Task: estimate the r2SCAN+rVV10 result for TiRhAs [Pnma, no. 62] (partner: SrTiO3(001)).
Answer: work of adhesion to the SrTiO3(001) surface from r2SCAN with the rVV10 van der Waals correction 2.02 J/m2